Computed values

Sc<sub>2</sub>CoAl<sub>4</sub>Ge<sub>2</sub>(103) in I4/mmm, outermost layer Sc, subsurface Al | r2SCAN | outward relaxation of surface Sc atoms relative to the slab center: -0.45 angstrom
ScV3O9 in C2/c, (10-1) surface, ending in half a plane of O over VO, O and O | r2SCAN | outward relaxation of surface O atoms relative to the slab center: 0.82 angstrom
BaSr<sub>5</sub>Te<sub>6</sub>(131) in C2/m, outermost layer BaSr<sub>5</sub>Te<sub>6</sub>, subsurface BaSr<sub>5</sub>Te<sub>6</sub> | r2SCAN+rVV10 | outward relaxation of surface Te atoms relative to the slab center: 0.05 angstrom | outward relaxation of surface Sr atoms relative to the slab center: -0.11 angstrom | outward relaxation of surface Ba atoms relative to the slab center: 0.04 angstrom
Heusler Co2NbAl in Fm-3m, (100) surface, ending in half a plane of Co over NbAl | r2SCAN | outward relaxation of surface Co atoms relative to the slab center: -0.25 angstrom